Computed values

AlGaMg₂ (P2₁/m) was studied in r²SCAN, where its unscreened Drude plasma frequency ħω_p equals 6.30 eV, its smallest principal value of unscreened ħω_p equals 4.54 eV, its lowest-energy plasmon equals 13.04 eV, its solar absorptance of an opaque sample equals 33 %, its VLT (10 nm film) equals 8 % and its hyperbolic bandwidth equals 0.24 eV.
Within r²SCAN, Bi₂Pd₅Se₂ (C2/m) is found to have an unscreened Drude plasma frequency ħω_p of 3.44 eV, a smallest principal value of unscreened ħω_p of 2.22 eV, a lowest-energy plasmon of 10.85 eV, a localised surface plasmon Q factor (−ε1/ε2) for 633 nm light of 0.19, a solar absorptance of an opaque sample of 41 % and a VLT (10 nm film) of 26 %.
Co₂Sn₅ (C2/c) was studied in r²SCAN, where its unscreened Drude plasma frequency ħω_p equals 3.44 eV, its smallest principal value of unscreened ħω_p equals 3.13 eV, its lowest-energy plasmon equals 15.05 eV, its solar absorptance of an opaque sample equals 40 %, its VLT (10 nm film) equals 13 % and its hyperbolic bandwidth equals 0.00 eV.
Within r²SCAN, Na2Mg2F7 (Fd-3m) is found to have an unscreened Drude plasma frequency ħω_p of 0.66 eV, a lowest-energy plasmon of 1.27 eV, a width Δ(ħω) of the transparency band above the plasmon of 13.83 eV, a solar absorptance of an opaque sample of 84 %, a VLT (10 nm film) of 99 % and a mean imaginary part of the interband dielectric function from 800 to 2500 nm of 1.4.
Within r²SCAN, C14 HfOs₂ is found to have an unscreened Drude plasma frequency ħω_p of 2.99 eV, a smallest principal value of unscreened ħω_p of 2.60 eV, a lowest-energy plasmon of 11.96 eV, a solar absorptance of an opaque sample of 35 %, a VLT (10 nm film) of 14 % and a hyperbolic bandwidth of 0.00 eV.
Within r²SCAN, In₅Pt₂Sc₄ (P2/m) is found to have an unscreened Drude plasma frequency ħω_p of 4.15 eV, a smallest principal value of unscreened ħω_p of 2.70 eV, a lowest-energy plasmon of 12.57 eV, a localised surface plasmon Q factor (−ε1/ε2) for 633 nm light of 0.25, a solar absorptance of an opaque sample of 38 % and a VLT (10 nm film) of 28 %.
Pt₈Ti (I4/mmm) was studied in r²SCAN, where its unscreened Drude plasma frequency ħω_p equals 5.97 eV, its smallest principal value of unscreened ħω_p equals 5.83 eV, its localised surface plasmon Q factor (−ε1/ε2) for 633 nm light equals 0.26, its solar absorptance of an opaque sample equals 29 %, its VLT (10 nm film) equals 12 % and its hyperbolic bandwidth equals 0.00 eV.
Ba₂CuMg₆Zn (Fm3̄m) was studied in r²SCAN, where its unscreened Drude plasma frequency ħω_p equals 3.24 eV, its lowest-energy plasmon equals 9.64 eV, its localised surface plasmon Q factor (−ε1/ε2) for 633 nm light equals 0.10, its solar absorptance of an opaque sample equals 43 %, its VLT (10 nm film) equals 23 % and its mean imaginary part of the interband dielectric function from 800 to 2500 nm equals 24.
Within r²SCAN, Ba₂GeMg₄Si₃ (P4̄m2) is found to have an unscreened Drude plasma frequency ħω_p of 4.24 eV, a smallest principal value of unscreened ħω_p of 0.54 eV, a lowest-energy plasmon of 11.85 eV, a solar absorptance of an opaque sample of 51 %, a VLT (10 nm film) of 31 % and a hyperbolic bandwidth of 1.04 eV.
Sb2As (C2/m) was studied in r2SCAN+rVV10, where its unscreened Drude plasma frequency ħω_p equals 8.66 eV, its smallest principal value of unscreened ħω_p equals 3.69 eV, its lowest-energy plasmon equals 16.42 eV, its localised surface plasmon Q factor (−ε1/ε2) for 633 nm light equals 1.5, its solar absorptance of an opaque sample equals 15 % and its VLT (10 nm film) equals 15 %.
Within r²SCAN, AuBa₂GePd₆ (C2/m) is found to have an unscreened Drude plasma frequency ħω_p of 3.19 eV, a smallest principal value of unscreened ħω_p of 2.71 eV, a solar absorptance of an opaque sample of 49 %, a VLT (10 nm film) of 25 %, a hyperbolic bandwidth of 0.00 eV and a mean imaginary part of the interband dielectric function from 800 to 2500 nm of 19.
Al₂PdPtSr (P4/nmm) was studied in r²SCAN, where its unscreened Drude plasma frequency ħω_p equals 4.85 eV, its smallest principal value of unscreened ħω_p equals 3.57 eV, its lowest-energy plasmon equals 12.06 eV, its localised surface plasmon Q factor (−ε1/ε2) for 633 nm light equals 0.95, its solar absorptance of an opaque sample equals 30 % and its VLT (10 nm film) equals 36 %.
Within r²SCAN, GaTaV₂ (P4/mmm) is found to have an unscreened Drude plasma frequency ħω_p of 2.87 eV, a smallest principal value of unscreened ħω_p of 1.81 eV, a lowest-energy plasmon of 19.74 eV, a solar absorptance of an opaque sample of 45 %, a VLT (10 nm film) of 17 % and a hyperbolic bandwidth of 0.00 eV.
Rh₂RuTa₃ (P4/mmm) was studied in r²SCAN, where its unscreened Drude plasma frequency ħω_p equals 6.14 eV, its smallest principal value of unscreened ħω_p equals 5.15 eV, its lowest-energy plasmon equals 9.98 eV, its solar absorptance of an opaque sample equals 38 %, its VLT (10 nm film) equals 17 % and its hyperbolic bandwidth equals 0.00 eV.
Within r²SCAN, AuNTi₂ MAX phase is found to have an unscreened Drude plasma frequency ħω_p of 2.96 eV, a smallest principal value of unscreened ħω_p of 2.30 eV, a lowest-energy plasmon of 12.94 eV, a solar absorptance of an opaque sample of 41 %, a VLT (10 nm film) of 23 % and a hyperbolic bandwidth of 0.00 eV.
Within r²SCAN, Mg₂Rh₂Zr (Cmmm) is found to have an unscreened Drude plasma frequency ħω_p of 3.82 eV, a smallest principal value of unscreened ħω_p of 2.92 eV, a lowest-energy plasmon of 10.64 eV, a localised surface plasmon Q factor (−ε1/ε2) for 633 nm light of 0.31, a solar absorptance of an opaque sample of 41 % and a VLT (10 nm film) of 32 %.
Au₆HfZr (Pmm2) was studied in r²SCAN, where its unscreened Drude plasma frequency ħω_p equals 4.54 eV, its smallest principal value of unscreened ħω_p equals 3.66 eV, its lowest-energy plasmon equals 12.04 eV, its solar absorptance of an opaque sample equals 44 %, its VLT (10 nm film) equals 27 % and its hyperbolic bandwidth equals 0.00 eV.
Within r²SCAN, GaO₂Sn (R3̄m) is found to have an unscreened Drude plasma frequency ħω_p of 6.68 eV, a smallest principal value of unscreened ħω_p of 1.60 eV, a lowest-energy plasmon of 12.80 eV, a localised surface plasmon Q factor (−ε1/ε2) for 633 nm light of 6.1 and a solar absorptance of an opaque sample of 34 %.
LaPd₂Sb (R3̄m) was studied in r²SCAN, where its unscreened Drude plasma frequency ħω_p equals 4.49 eV, its smallest principal value of unscreened ħω_p equals 3.35 eV, its lowest-energy plasmon equals 12.06 eV, its localised surface plasmon Q factor (−ε1/ε2) for 633 nm light equals 0.28, its solar absorptance of an opaque sample equals 48 % and its VLT (10 nm film) equals 50 %.
In₄Rh₅Ta (P4/mmm) was studied in r²SCAN, where its unscreened Drude plasma frequency ħω_p equals 4.49 eV, its smallest principal value of unscreened ħω_p equals 4.13 eV, its lowest-energy plasmon equals 12.35 eV, its solar absorptance of an opaque sample equals 43 %, its VLT (10 nm film) equals 27 % and its hyperbolic bandwidth equals 0.00 eV.